AgCa₆Cu₃Mg₂ (I4mm) | BEEF-vdW | cell volume (Z = 2) 642.4 Å³
Nb₄Ru₆Ta₃ (R3̄m) | DFT-r2SCAN | cell volume (hexagonal axes) 631.8 Å³ | number of atoms in the cell 39
AlIr₄Si₃Sr₂ (P4̄m2) | DFT-r2SCAN | cell volume 178.0 Å³ | number of formula units Z 1 | volume per atom 17.80 Å³
iridarsenite (iridium diarsenide) | PET-OMat-S+D3(BJ) (machine-learned potential) | cell volume 210.1 Å³ | number of atoms in the cell 12
Heusler Ni2MnSn (Fm-3m) | DFT-PBE | cell volume 222.5 Å³ | number of formula units Z 4
Pb₃S₄Sn (P4/mmm) | DFT-HSE06 | cell volume (Z = 1) 208.9 Å³ | volume per atom 26.11 Å³
MoNbW₂ (F4̄3m) | DFT-HSE06 | cell volume (16 atoms) 257.9 Å³
CuLaPd (P6̄2m) | PET-OMat-S (machine-learned potential) | cell volume 190.3 Å³ | number of atoms in the cell 9
Co₅Si₄W (P4/mmm) | DFT-r2SCAN (remark: doubtful) | cell volume 109.4 Å³ | number of atoms in the cell 10
GeO₄Si (C2) | DFT-PBE | cell volume 390.3 Å³ | number of formula units Z 4
AuTaTe₅W (P6₃mc) | r2SCAN+rVV10 | cell volume (Z = 2) 423.2 Å³
alpha-LiNOSi | DFT-r2SCAN | cell volume 156.3 Å³ | number of atoms in the cell 16
Ti4IrCu3 (P4/mmm) | revPBE | cell volume (Z = 1) 119.9 Å³
Ru2AlSi (Fm-3m) | PET-OMat-S (machine-learned potential) | cell volume (Z = 4) 207.0 Å³ | volume per atom 12.94 Å³
Cs₃F₆Tl (R3̄) | DFT-r2SCAN | cell volume (hexagonal axes, Z = 3) 707.7 Å³ | volume per atom 23.59 Å³
MgSTe₄Zn₄ (I4̄) | DFT-PBEsol | cell volume 536.8 Å³ | number of formula units Z 2 | volume per atom 26.84 Å³